DFT results

crystal	space group	case	theory	result
Mo₂OF₄	Cc	(111̄)-oriented surface	r²SCAN+U	γ_surf 0.9 J/m^2
Au₃Ag₇Zn	P3	-	r2SCAN	cell length a 5.757 Å; cell parameter along the c axis 6.888 Å
Na₂GdF₆	P321	-	r2SCAN	n(Gd 5d) per atom summed over filled states 0.9; occupied Gd 5d band center relative to the valence band maximum -2.30 eV; n(Gd 4f) per atom summed over filled states 7.0; occupied Gd 4f band center relative to the valence band maximum -0.60 eV; n(F 2p) per atom summed over filled states 5.5; occupied F 2p band center relative to the valence band maximum -1.42 eV
Mg₂P₂Se₆	R3̄	-	HSEsol	total magnetic moment per atom 0.0 μB/atom
Cu₂CdMn(AsO₄)₂	C2/m	-	r²SCAN+U	total magnetic moment per atom 0.0 μB/atom
NaBeVS3	Cmcm	-	r2SCAN	E_hull 58 meV per atom; E_coh 4.30 eV/atom; density 2.81 g cm⁻³
Zn3Ga7	C2/m	-	r2SCAN	spectral width of the indefinite-permittivity range 0.00 eV; ⟨ε2^inter⟩ (800–2500 nm) 86
CuMoO₄	Cmcm	-	r²SCAN+U	total magnetic moment per atom 0.0 μB/atom